First-principles data

DFT (r2SCAN) gives Al-doped Ag₃Sn (Al on 1/6 Sn sites) a relative formation volume of -4.66 %, a ΔHf of -0.0120 eV/atom and an energy above the convex hull of competing phases of 0.0010 eV/atom. DFT (r2SCAN) predicts that Bi-doped Cu₃Sn (Bi on 2/10 Sn sites) has a relative formation volume of -9.48 %, a ΔHf of 0.0380 eV/atom and an energy above the convex hull of competing phases of 0.059 eV/atom. DFT (r2SCAN) predicts that Co₂Al₉ with 1 of 4 Co atoms replaced by Ni and 4 of 18 Al atoms by Pb (remark: it fails the test of stability) has a relative formation volume of 1.31 %, a ΔHf of -0.0838 eV/atom and an energy above the convex hull of competing phases of 0.2027 eV/atom. DFT (r2SCAN) predicts that Zn-doped CuAl (Zn on 2/10 Al sites) has a relative formation volume of 0.350 %, a ΔHf of -0.226 eV/atom and an energy above the convex hull of competing phases of -0.0073 eV/atom. DFT (r2SCAN) predicts that stoichiometric NiBi has a relative formation volume of -18.82 %, a ΔHf of 4.54 kJ/mol, an energy above the convex hull of competing phases of 4.54 kJ/mol, an elastic modulus of 110.900 GPa, a bulk modulus (K) of 101.7 GPa and a G of 42.1 GPa. DFT (r2SCAN) gives Au5Sn with Ni on 6 of 20 Au sites and Pb on 2 of 4 Sn sites (remark: it fails the test of stability) a relative formation volume of -4.52 %, a ΔHf of 0.0654 eV/atom and an energy above the convex hull of competing phases of 0.13 eV/atom. DFT (r2SCAN) predicts that Cu₉Al₄ with 4 of 36 Cu atoms replaced by Au and 6 of 16 Al atoms by Zn has a relative formation volume of -2.64 %, a ΔHf of -0.183 eV/atom and an energy above the convex hull of competing phases of 0.013 eV/atom. DFT (r2SCAN) gives stoichiometric Pt₂Ga₃ a relative formation volume of -7.18 %, a ΔHf of -310.0 kJ/mol, an energy above the convex hull of competing phases of 2.75 kJ/mol, an elastic modulus of 128 GPa, a bulk modulus (K) of 152 GPa and a G of 47 GPa. DFT (r2SCAN) predicts that Au₅Sn with 10 of 20 Au atoms replaced by Cu and 2 of 4 Sn atoms by Zn has a relative formation volume of -2.99 %, a ΔHf of -0.0639 eV/atom and an energy above the convex hull of competing phases of 0.037 eV/atom. DFT (r2SCAN) predicts that Fe-doped AuSn₄ (Fe on 2/4 Au sites) has a relative formation volume of -3.10 %, a ΔHf of -0.000667 eV/atom and an energy above the convex hull of competing phases of 0.051 eV/atom. DFT (r2SCAN) predicts that Co-doped NiSn (Co on 3/10 Ni sites) has a relative formation volume of -10.4 %, a ΔHf of -0.178 eV/atom and an energy above the convex hull of competing phases of 0.023 eV/atom. DFT (r2SCAN) predicts that Ag5Zn8 with Cu on 3 of 10 Ag sites (remark: it fails the test of stability) has a relative formation volume of -1.95 %, a ΔHf of -0.0613 eV/atom and an energy above the convex hull of competing phases of 0.00090 eV/atom. DFT (r2SCAN) predicts that Pb-doped AuZn₃ (Pb on 5/24 Zn sites) (remark: it fails the test of stability) has a relative formation volume of 4.76 %, a ΔHf of -0.0897 eV/atom and an energy above the convex hull of competing phases of 0.068 eV/atom. DFT (r2SCAN) predicts that Fe-doped NiSn (Fe on 4/10 Ni sites) (remark: it fails the test of stability) has a relative formation volume of -7.87 %, a ΔHf of -0.0859 eV/atom and an energy above the convex hull of competing phases of 0.0856 eV/atom. DFT (r2SCAN) gives Pt₂Ga₃ with 4 of 8 Pt atoms replaced by Au and 2 of 12 Ga atoms by Al (remark: it fails the test of stability) a relative formation volume of -0.721 %, a ΔHf of -0.465 eV/atom and an energy above the convex hull of competing phases of 0.062 eV/atom. DFT (r2SCAN) gives NiIn with 2 of 12 Ni atoms replaced by Zn and 2 of 12 In atoms by Al (remark: it fails the test of stability) a relative formation volume of -5.15 %, a ΔHf of -0.238 eV/atom and an energy above the convex hull of competing phases of 0.061 eV/atom.